Calculated properties

VGeO2 [No. 166] by BEEF-vdW (remark: other calculations of this phase find no net moment) => magnetic moment per formula unit 1.79 μB